At the revTPSS level, Ti3Ga in Pm-3m (remark: doubtful) shows an average v_F of 2.080 10⁵ m/s.

At the BEEF-vdW level, W2IrPt in Cmmm (remark: doubtful) shows an average v_F of 4.670 10⁵ m/s.

According to DFT-LDA, Au3Rh in Pm-3m has an average v_F of 3.557 10⁵ m/s, a G_VRH of 32.03 GPa, a Young's modulus (Voigt–Reuss–Hill average) of 91.43 GPa, a second-order elastic constant C11 of 222.1 GPa, a second-order elastic constant C12 of 202.7 GPa and a second-order elastic constant C44 of 67.11 GPa.

According to r²SCAN+SOC, AuAgCuIn in P3m1 (remark: doubtful) has an average v_F of 8.740 10⁵ m/s.